Q: What does HSE06 give for BiAu2Rb4Sb (No. 38)?
A: The theoretical smallest direct gap is 1.68 eV, the theoretical electronic band gap E_g with SOC included is 1.54 eV and the theoretical lowest direct bandgap including spin-orbit interaction is 1.56 eV.

Q: What does HSE06 give for Al6Sr4O12Te sodalite?
A: The theoretical smallest direct gap is 3.76 eV, the theoretical electronic band gap E_g with SOC included is 3.56 eV and the theoretical lowest direct bandgap including spin-orbit interaction is 3.56 eV.